Calculated properties

crystal	space group	system	functional	effective phonon energy for polar optical scattering [meV]	longitudinal elastic constant cl (input to AMSET) [GPa]
tetragonal VCu2LiO4	I-42m, tetragonal	temperature: 900, carriers: electrons, doping: 19	r²SCAN	53	140